First-principles data

Crystal & Space group & Theory & Remark & Result \\
\hline
Ba2Rh3IrSb4 & P-4m2 & r²SCAN & - & total magnetic moment 0.00 μB/formula unit \\
BaCaAl$_8$ & P4/mmm & r²SCAN & - & magnetic moment 0.00 μB/formula unit \\
Y2FeAgC & P4/mmm & r²SCAN & - & magnetic moment per formula unit 0.00 μB \\
Y3AsS3 & R3c & r²SCAN & - & magnetic moment 0.00 μB per formula unit \\
Ag2FeSiS4 & Fmm2 & GGA-PBEsol & - & total magnetic moment 0.00 μB per formula unit \\
Mo2NiPd8 & C2/m & r²SCAN & - & total magnetic moment per formula unit 0.00 μB \\
strontium tetraborate (SrB$_4$O$_7$) & P1 & GGA-PBE & - & magnetic moment 0.00 μB/formula unit \\
AcCoN$_3$ & C2/m & r²SCAN & - & total magnetic moment 0.00 μB/formula unit \\
Co$_6$NiPd & P6$_3$/mmc & r²SCAN & - & total magnetic moment 12.14 μB/formula unit \\
CaAl$_2$SiS$_6$ & Cccm & r²SCAN & - & magnetic moment 0.00 μB per formula unit \\
Rb4MnF6 & P4/mmm & r2SCAN+U & - & magnetic moment per formula unit 0.00 μB \\
AsPo$_2$ & P2$_1$/c & r2SCAN+rVV10 & - & magnetic moment per formula unit 0.00 μB \\
Cs4P2O7 & R3m & r²SCAN & - & total spin moment 0.00 μB/formula unit \\
Ba$_2$V$_3$O$_9$ & P2$_1$ & PBE+U & other calculations of this phase find no net moment & net magnetic moment 0.99 μB/formula unit \\
Mo$_2$MnS$_2$Se$_4$ & P3m1 & PBEsol+SOC & not the ground state & net moment per formula unit 2.09 μB \\
Cs$_3$KHf$_2$O$_6$ & Ama2 & r²SCAN & - & magnetic moment 0.00 μB per formula unit \\
Ti6V2Mo & P-1 & r²SCAN & - & total spin moment 0.00 μB per formula unit \\
Ca$_5$Sb$_2$Te$_2$ & Cmce & r2SCAN+rVV10 & - & total magnetic moment per formula unit 0.00 μB \\
SrPdIn$_4$ & Cmcm & r²SCAN & - & magnetic moment 0.00 μB/formula unit \\
LuHCl$_2$ & P6$_3$/mmc & HSE06 & - & total magnetic moment 0.00 μB per formula unit \\
Cs$_2$LiYF$_6$ & Fm$\bar{3}$m & HSE06 & - & net magnetic moment 0.00 μB per formula unit \\
Co5Ni & Cmmm & PBEsol+SOC & - & total magnetic moment 8.80 μB per formula unit \\
NdRu2O5 (neodymium ruthenium oxide) & Pnma, #62 & r²SCAN & 4f moments left out & net moment 0.00 μB/formula unit \\
Ta49As6Se17 & Pm & r2SCAN+rVV10 & - & magnetic moment per formula unit 0.00 μB \\
ScPt$_2$Ni & I4/mmm & LDA & - & magnetic moment 0.22 μB per formula unit \\
Mg$_8$Al & I4/mmm & r2SCAN+rVV10 & - & total magnetic moment 0.00 μB/formula unit \\
NaCuO & I4/mmm & r2SCAN+U+rVV10 & - & magnetic moment per formula unit 0.00 μB \\
NaLi$_2$NpBr$_6$ & R3 & r2SCAN+rVV10 & - & net magnetic moment 0.00 μB per formula unit \\
Re$_2$Pt & Cmcm & r²SCAN & - & magnetic moment per formula unit 0.00 μB \\
EuMg2FeH8 & P-3m1 & r²SCAN & - & total magnetic moment 7.00 μB per formula unit \\
RbMnAlTe$_3$ & Cmcm & r2SCAN+rVV10 & - & total magnetic moment 0.00 μB/formula unit \\
Ti3Pb3S2O2 & C2 & GGA-PBE & another spin order may be lower & magnetic moment 1.09 μB per formula unit \\